The (110) face of IrBe (space group No. 221) was studied in r²SCAN, where its adsorption energy of intact N2 (r²SCAN) equals -0.73 eV.
Within r²SCAN, the (01-18) face of Th3ZrC4 (space group No. 166) is found to have an adsorption energy of intact N2 (r²SCAN) of -0.78 eV.
Within r²SCAN, the (114) face of Ti5Al11 (space group No. 99) is found to have an adsorption energy of intact N2 (r²SCAN) of -1.62 eV.